Simulation summary

When Zr5NbN6 (C2/m) is calculated with r²SCAN, the unit cell volume is 283.9 Å³, the number of formula units Z is 2 and the volume per atom is 11.83 Å³.
When TiRh2Be (Fm-3m) is calculated with r²SCAN, the unit cell volume (Z = 4) is 203.4 Å³ and the volume per atom is 12.71 Å³.
When Mo2CoNi6 (C2/m) is calculated with r²SCAN, the unit cell volume is 207.5 Å³ and the number of formula units Z is 2.
When NiCu8Sn3 (Cmcm) is calculated with r²SCAN, the unit cell volume is 665.3 Å³, the number of atoms in the cell is 48 and the volume per atom is 13.86 Å³.
When Zn2Al3CrS8 (R-3m) is calculated with PBE, the unit cell volume (hexagonal axes) is 766.0 Å³ and the number of atoms in the cell is 42.
We ran MACE-MPA-0 (machine-learned potential) on Mg4SnSiO8 (I-4) and found that its unit cell volume is 361.8 Å³, its number of formula units Z is 2 and its volume per atom is 12.92 Å³.
When Y3PdIn2Al3 (P-62m) is calculated with r²SCAN, the unit cell volume is 197.2 Å³, the number of formula units Z is 1 and the volume per atom is 21.91 Å³.
We ran PBE on HCdOBr (P63mc) and found that its unit cell volume is 139.8 Å³ and its number of atoms in the cell is 8.
When CuIn (P3m1) is calculated with PBE+D3(BJ), the unit cell volume (4 atoms) is 72.50 Å³ and the volume per atom is 18.12 Å³.
We ran r2SCAN+rVV10 on Cu2SnTaTe5 (P-1) and found that its unit cell volume is 2060 Å³ and its number of formula units Z is 8.
We ran r2SCAN+U on Cu4Al7SbO16 (P2/m) and found that its unit cell volume is 276.1 Å³, its number of formula units Z is 1 and its volume per atom is 9.860 Å³.
We ran r²SCAN on sodium hexafluorotantalate (Fm-3m) and found that its unit cell volume is 576.7 Å³, its number of atoms in the cell is 32 and its volume per atom is 18.02 Å³.
When Al2Ni (P-3m1) is calculated with PBEsol, the unit cell volume is 40.53 Å³, the number of atoms in the cell is 3 and the volume per atom is 13.51 Å³.
When SnPtSe4 (P2/m) is calculated with rVV10, the unit cell volume (Z = 1) is 145.4 Å³.
We ran r²SCAN on K3Hg2Sc3O8 (P-1) and found that its unit cell volume is 242.1 Å³ and its number of formula units Z is 1.
When InAl2GaAsBi3 (Pm) is calculated with r2SCAN+D3(BJ)-ATM+SOC, the unit cell volume is 246.3 Å³ and the number of formula units Z is 1.